Simulation summary

With r²SCAN, we obtain for Al1 C1 Hf2 [R-3m] a states at the Fermi level of 0.24 per eV per atom. With rev-vdW-DF2, we obtain for Cd1 Cl6 K1 Tl1 [P312] a volume of 29.4 Å³/atom.